Task: estimate the r2SCAN+U result for copper iron aluminum oxide (CuFeAlO₄) (P2₁) (300 K).
Answer: lattice thermal conductivity κ_L in the a direction 8.8 W/m·K, lattice contribution to the b-axis thermal conductivity 7.3 W/m·K and κ_ph ∥ c 6.2 W/m·K

Q: What does r²SCAN give for the Y-Mg-Zn compound YMg₈Zn₄ (I4/mmm)?
A: The bulk modulus B is 54 GPa.

Q: What does r2SCAN+U give for CoN₆O₁₂Tl₃ (Fm3̄)?
A: The E_form is -0.55 eV atom⁻¹.

Task: estimate the r²SCAN result for NaTlP2O7 (P-1).
Answer: mean atomic volume 12.6 Å³/atom